With r2SCAN, we obtain for Ru2ZrAl (space group P4/mmm) a small-sphere absorption in water over the 400–700 nm range of 9.1 μm²/μm³ and a small-sphere absorption in water over the 700–1350 nm range of 7.9 μm²/μm³.

With optB88-vdW, we obtain for ZnZr3 (space group Cmcm) a DOS within ~0.2 eV of EF of 1.338 states/eV per atom.

With r²SCAN+rVV10, we obtain for Pb2SeI2 (space group #166) a mn* parallel to the (001) plane of 0.24 m0 and a c-axis electron effective mass of 0.88 m0.

With r²SCAN with spin–orbit coupling, we obtain for CaCo2As2 (space group #139) a Co orbital magnetic moment (spin quantization axis along c) of 0.032 μB.

Calculations on Ba3CaSe4 (space group #123) with r²SCAN+rVV10 yield a Ca–Se nearest-neighbor distance of 3.04 Å and a Ba–Se nearest-neighbor distance of 3.14 Å.

With r²SCAN+rVV10, we obtain for Be2Ge2SbP3 (space group #5) an average volume per atom of 19 Å³/atom.

Calculations on Sr4NF5 (space group Immm) with r2SCAN yield an energy offset between the first and second valence bands of 0.39 eV.

Calculations on SnSi3 (space group Imm2) (+0.8% uniaxial strain along [001]) with HSE06 yield an average volume per atom of 23 Å³/atom.

Calculations on SrCuCoF6 (space group #5) with r²SCAN+U shifted to the HSE06 gap yield a zero-frequency electronic refractive index of 1.47, a high-frequency dielectric constant of 2.17, a RI at 589 nm of 1.49, a static electronic birefringence of 0.043, a birefringence (λ = 589 nm) of 0.048 and an Abbe number Vd of 52.

Calculations on Sc5Bi4Se (space group #71) with r2SCAN yield a calculated energy band gap of 0.0 eV.

Calculations on Nb5W4Fe (space group #123) with r2SCAN yield a density of states at the Fermi level with spin-orbit coupling of 0.58 per eV per atom and an E_coh with spin-orbit coupling of 6.68 eV atom⁻¹.

Calculations on CdZnO2 (space group #33) with r²SCAN shifted to the HSE06 gap yield a calculated absorption onset energy minus bandgap of 0.01 eV, an energy at which direct absorption first reaches 10 per micrometre of 2.14 eV, an α_dir(589 nm) of 9.8 per μm and an ideal solar cell efficiency for a 0.5 μm thick absorber with direct absorption only of 30.0 %.

With r²SCANh, we obtain for PbBi3Ge5O14(AsO4) (space group P1) a calculated energy band gap of 4.0 eV.

Calculations on MoC (space group #194) with RPA@r²SCAN yield a heat of formation of 0.1 eV atom⁻¹. In experiments on MoC (phase not stated), the formation enthalpy is -2 kcal/mol (298 K).

With r²SCAN+rVV10, we obtain for C16H18OS (space group #2) an average C Bader charge of -0.05 e, an average H Bader charge of 0.05 e, an average O Bader charge of -1.34 e and an average S Bader charge of 1.25 e.

Calculations on the (210) surface plane of GaAl3P4 (space group #215) (terminated by half a layer of GaAl, with 2 P beneath) with r2SCAN yield an E_surf of 1.4 J/m2.

With r2SCAN, we obtain for Cs2RhAgH6 (space group #164) a H 1s orbital occupancy per atom of 1.3 and a H 1s-band center vs. VBM (occupied states) of -2.66 eV.

With r²SCAN+rVV10 with HSE06 band edges, we obtain for F on Se's site in ZrSe3 (space group P21/m) (site 2e at 0.74 0.25 0.45) (remark: further charges may be stable) a (+1/0) CTL above the VBM of 1.00 eV and a (+1/0) CTL below the CBM of 0.04 eV.

With r2SCAN, we obtain for CuIrS2 (space group P1) a heat of formation of -0.3 eV atom⁻¹.

Calculations on Cu2GaAl (space group Pmmn) with r2SCAN yield a spectral width of the indefinite-permittivity range of 0.00 eV and an average interband ε₂ between 800 and 2500 nm of 48.

Calculations on Sr4Te3Se (space group P2/c) with r²SCAN+rVV10 yield a calculated lowest direct bandgap including spin-orbit interaction of 1.88 eV.

With r²SCAN shifted to the HSE06 gap, we obtain for Pb2MgO5 (space group #63) a zero-frequency electronic refractive index of 2.17, a high-frequency dielectric constant of 4.72, a RI at 589 nm of 2.47, a static electronic birefringence of 0.090, a birefringence (λ = 589 nm) of 0.084 and an energy at which direct absorption first reaches 1 per micrometre of 2.12 eV.

With r2SCAN, we obtain for NaBa2CuO4 (space group #123) an effective mass of electrons of 1.10 m0.

Calculations on MgAg3Au (space group #63) with r2SCAN yield an Ag 4d orbital occupancy per atom of 9.9, a silver 4d band centre (filled states only, Fermi level at zero) of -4.97 eV, an Au 5d orbital occupancy per atom of 9.8 and a gold 5d band centre (filled states only, Fermi level at zero) of -4.76 eV.

Calculations on Li4Dy3YS8 (space group #166) with r2SCAN yield a Dy–S nearest-neighbor distance of 2.73 Å, a Li–S nearest-neighbor distance of 2.73 Å and an Y–S nearest-neighbor distance of 2.73 Å.

Calculations on LaPdSiN (space group #129) with r2SCAN yield an imaginary part of the interband dielectric function at 3 eV of 5.7 and an imaginary part of the interband dielectric function at 5 eV of 6.7.

With HSE06, we obtain for Fe_Si in 4H-SiC (site 2b at 1/3 2/3 0.25) a (+2/+1) CTL above the VBM of 0.08 eV, a (+2/+1) CTL below the CBM of 3.06 eV, a (-1/-2) CTL above the VBM of 2.86 eV and a (-1/-2) CTL below the CBM of 0.28 eV.

Calculations on Ba2Zn2SnGe (space group P-6m2) with r2SCAN yield an average volume per atom of 30 Å³/atom.

Calculations on Rb2U2Se5 (space group #64) with r²SCAN+rVV10 yield a hull distance of 0.0 meV per atom, a cohesive energy Ec of 4.59 eV atom⁻¹ and a theoretical density of 6.60 g/cm3.

Calculations on Nb2Pd3Pt3 (space group #21) with PET-MAD-S 1.6 (machine-learned potential) yield an isotropic aggregate VS of 2.343 km/s and a Debye temperature ΘD from the average sound velocity of 313.4 K.

With r²SCAN+rVV10 with HSE06 band edges, we obtain for Vac_Se in La3YSe6 (space group #14) (site 4e at 0.26 0.68 0.08) a (+2/+1) CTL above the VBM of 1.65 eV, a (+2/+1) CTL below the CBM of 1.01 eV, a (+1/0) CTL above the VBM of 2.12 eV, a (+1/0) CTL below the CBM of 0.54 eV, a (0/-1) CTL above the VBM of 2.31 eV and a (0/-1) CTL below the CBM of 0.35 eV.

With r2SCAN, we obtain for Li_i in ScHf5 (space group #189) a binding energy for single-Li insertion of -2.53 eV, a voltage on addition of one Li atom of -2.53 V, a change in cell volume induced by one extra lithium atom of 13.2 Å³ and a difference in total cell magnetic moment (with minus without one interstitial Li atom) of 0.00 μB.